NaNiTaO₄ (P4₃22)
functional: PBE+U
unit cell volume (Z = 4): 342.7 Å³
volume per atom: 12.24 Å³

ordered Si₀.₂₅Ge₀.₇₅ (P-6m2)
functional: DFT (PBEsol)
unit cell volume (8 atoms): 177.3 Å³

PtCu₄Al₂ (R3m)
functional: EAM (force field)
unit cell volume (hexagonal axes): 282.3 Å³
number of atoms in the cell: 21

rutile MoO2 (P42/mnm)
functional: DFT (PBEsol)
unit cell volume (Z = 2): 67.38 Å³

Pb5Si10C (P3m1)
functional: MACE-MPA-0 (machine-learned potential)
unit cell volume: 396.2 Å³
number of formula units Z: 1
volume per atom: 24.77 Å³

FeIrGa (P-62m)
functional: PET-OMat-S (machine-learned potential)
unit cell volume: 127.8 Å³
number of atoms in the cell: 9
volume per atom: 14.20 Å³

HfPt₂Se₅Te (P3m1)
functional: vdW-DF3-opt2
unit cell volume: 208.0 Å³
number of formula units Z: 1

Rb2AcPuS4 (P2/m)
functional: r2SCAN+rVV10
unit cell volume (Z = 1): 244.0 Å³
volume per atom: 30.50 Å³

SrV₃O₈ (C2/m)
functional: r2SCAN+U
unit cell volume: 338.4 Å³
number of formula units Z: 2

RhPtSb2 (P-3m1)
functional: BEEF-vdW
unit cell volume (Z = 1): 83.44 Å³
volume per atom: 20.86 Å³

PbTe (P6₃/mmc)
functional: DFT (PBEsol)
unit cell volume (4 atoms): 135.8 Å³
volume per atom: 33.95 Å³

Ca₃MnFe₁₂Ti₁₆O₄₈ (Fmm2)
functional: r2SCAN+U
unit cell volume: 3350 Å³
number of formula units Z: 4

zincblende MgTe
functional: DFT (PBE)
unit cell volume (8 atoms): 275.5 Å³

TiIr₇ (Fm-3m)
functional: optB86b-vdW
unit cell volume: 459.8 Å³
number of atoms in the cell: 32

Rb₂Pt₃Te₄ (Fmmm)
functional: PET-MAD-S 1.6 (machine-learned potential)
unit cell volume: 1159 Å³
number of atoms in the cell: 36

Y₄Se₃ (R-3m)
functional: PET-OMAD-S (machine-learned potential)
unit cell volume (hexagonal axes): 521.6 Å³
number of atoms in the cell: 21

ordered PtS₀.₅Se₁.₅ (P2/m)
functional: PBE+D3(BJ)
unit cell volume (12 atoms): 230.1 Å³
volume per atom: 19.18 Å³

Be₃ScN₃ (P6₃/mmc)
functional: r2SCAN meta-GGA
unit cell volume: 113.7 Å³
number of atoms in the cell: 14

Ge2Sb2Se3S2 (Cm)
functional: optB86b-vdW
unit cell volume: 432.0 Å³
number of atoms in the cell: 18

Zr₂Rh₂BiSb (P-4m2)
functional: vdW-DF3-opt1
unit cell volume (Z = 1): 126.9 Å³
volume per atom: 21.15 Å³

Sm2O2Se (P-3m1)
functional: r2SCAN meta-GGA
unit cell volume: 93.45 Å³
number of atoms in the cell: 5

Zr₅Sn₃ (P6₃/mcm)
functional: DFT (PBE)
unit cell volume (Z = 2): 366.4 Å³

CdHgMn2S4 (I-42m)
functional: r2SCAN meta-GGA
unit cell volume: 381.6 Å³
number of formula units Z: 2

Ga₂Al₅P₇ (Imm2)
functional: PET-OMat-S (machine-learned potential)
unit cell volume: 584.6 Å³
number of formula units Z: 2

BaSe₂ (C2/c)
functional: optB88-vdW
unit cell volume: 411.4 Å³
number of formula units Z: 4

TaWMoP3 (R3)
functional: DFT (PBE)
unit cell volume (hexagonal axes): 270.5 Å³
number of atoms in the cell: 18

NaNCO (R3m)
functional: MACE-MPA-0 (machine-learned potential)
unit cell volume (hexagonal axes, Z = 3): 180.6 Å³

Zr₂RuSi₂ (P4/mbm)
functional: mBEEF
unit cell volume: 163.9 Å³
number of formula units Z: 2

HgZnS₂ (I-42d)
functional: r2SCAN meta-GGA
unit cell volume: 360.0 Å³
number of formula units Z: 4
volume per atom: 22.50 Å³

Ti₂Pt₂S₅O₃ (Cm)
functional: SevenNet-0 (machine-learned potential)
unit cell volume: 375.5 Å³
number of formula units Z: 2

Co3Ag2Ni3 (P3m1)
functional: EAM (force field)
unit cell volume: 102.3 Å³
number of formula units Z: 1
volume per atom: 12.79 Å³

Ta₅Au (Cmmm)
functional: MS-PBEl
unit cell volume: 209.5 Å³
number of atoms in the cell: 12